Computed values

Crystal, Symmetry, Case, Theory, Remark, Result
Hf₃Ti₂As₃, P6₃/mcm, -, DFT (r2SCAN), -, number of electrons in occupied 4p states per As atom 3.7; barycentre of the filled part of the As 4p band referenced to the Fermi energy -4.75 eV
PNO, I212121, "neutral N vacancy, 48-atom cell", vdW-DF, -, net spin magnetisation per cell 1 μB; max. atomic spin moment ms 0.291 μB
GaSnIrS₂, Cm, -, r²SCAN+SOC, -, spin splitting of the valence band 22 meV; valence-band spin-splitting coefficient α 0.36 eV Å; spin splitting of the conduction band 67 meV; CB spin-splitting coefficient α 0.53 eV Å
Cs₂CoF₆, Fm-3m, "(111)-oriented surface, outermost layer Cs, subsurface 3 F, from the bulk band edges", r²SCAN+U, -, surface electron affinity χ 5.23 eV
cubic Co₂MnSi(110) on top of hexagonal Zr₅Si₃(10-10), -, -, r²SCAN+rVV10, -, interfacial work of separation 3.82 J/m^2; minimum interfacial distance 2.34 angstrom; work function difference (Co₂MnSi minus Zr₅Si₃) 0.34 eV
BaSrMgAsP, Cmc2₁, conduction electrons, r²SCAN+SOC, -, Seebeck coefficient α for a doping density of 1e+18/cm³ at 300 K -404 μV/K; Seebeck coefficient α for a doping density of 1e+19/cm³ at 300 K -213 μV/K; Seebeck coefficient α for a doping density of 1e+20/cm³ at 300 K -70 μV/K; Seebeck coefficient α for a doping density of 1e+21/cm³ at 300 K -31 μV/K
beta-CrPO₄, Cmcm, "neutral vacancy on the O sublattice, site 8f at 0 0.25 0.04, O-rich", r²SCAN+U, -, total magnetic moment change ΔM 0.0 μB
CuIn₄, P4/mmm, -, DFT (r2SCAN), -, mean Bader atomic volume of copper 16.4 Å3; mean Bader atomic volume of indium 25.7 Å3
NaLaCr₂O₈, I-4m2, -, DFT (r2SCAN), -, electron density-of-states effective mass 1.3 mₑ; effective DOS Nc (T = 300 K) 3.9e+19 cm⁻³; spacing of the two lowest CBs 0.39 eV; mh 5.3 mₑ; valence band DOS mass 7.0 mₑ; valence-band effective DOS at 300 K 4.6e+20 cm⁻³
CdZnSeTe, I2₁2₁2₁, -, DFT-PBEsol, without LO-TO splitting, highest-frequency Γ mode without LO–TO splitting 199 1/cm
TaWB₂, Pmc2₁, -, DFT (r2SCAN), "metallic, and in good metals electrons carry most of the heat", K/G 1.63; vl 6.34 km s⁻¹; S-wave velocity VS 3.68 km s⁻¹; Debye sound velocity vD 4.08 km s⁻¹; Debye temp. 550 K; theoretical minimum κL 1.6 W/(m·K)
largely disordered Tc3Ca on amorphous ZrO2 with 2 O/nm² between them, -, -, r²SCAN with HSE06 band edges, a learned potential made the glass; doubtful, φBp 4.157 eV